When Ca3Ga2Si3O12 garnet is calculated with r2SCAN+rVV10, the unit cell volume is 1707 Å³ and the number of atoms in the cell is 160.